1. TiRhBi (F-43m): PET-OMAD-S (machine-learned potential) lowest optical phonon at the zone centre (negative if imaginary) 183.9 cm⁻¹, mean linear thermal expansion coefficient at 300 K 9.285 10⁻⁶/K, mean Grüneisen parameter at 300 K 1.863, heat capacity at constant pressure at 300 K 71.82 J/(mol K), entropy at 298.15 K 103.65 J/(mol K)
2. Sr₃PtSn₂ (Pnma): r2SCAN meta-GGA energy above hull 60 meV/atom, cohesive energy 3.73 eV/atom, states at Fermi level 0.73 per eV per atom, unenhanced Sommerfeld coefficient 10.32 mJ/(mol K²), density 5.84 g/cm³, formation energy with spin-orbit coupling -0.790 eV/atom
3. Zn₂(O₂)F₄ (C2/m): r²SCAN+rVV10 vibrational entropy (50 K) 36.0 J/(mol K), vibrational entropy (100 K) 86.4 J/(mol K), vibrational entropy (200 K) 172.8 J/(mol K), vibrational entropy (298 K) 236.8 J/(mol K), vibrational entropy (600 K) 362.4 J/(mol K), vibrational entropy (1000 K) 460.8 J/(mol K)
4. AuNi₂Si (I4/mcm): PBEsol+DMFT electronic heat capacity coefficient γ 6.416 mJ/(mol K²)
5. Mg₃Cu₄Al₇ (C2/m): r2SCAN meta-GGA energy above hull 73 meV/atom, cohesive energy 3.41 eV/atom, states at Fermi level 0.26 per eV per atom, unenhanced Sommerfeld coefficient 8.7 mJ/(mol K²), density 3.81 g/cm³
6. Rh₂CuAl (P4/mmm): PBEsol+DMFT electronic heat capacity coefficient γ 8.552 mJ/(mol K²)
7. palladium (Pd), -0.75% biaxial strain in the (111) plane: PBEsol+DMFT electronic heat capacity coefficient γ 6.566 mJ/(mol K²) [observed: unstrained Pd (Fm-3m): Sommerfeld coefficient 9.42 mJ/(mol K²) (low-temperature calorimetry)]
8. Co₃AgCu₃ (I4mm): PBEsol+DMFT electronic heat capacity coefficient γ 60.312 mJ/(mol K²)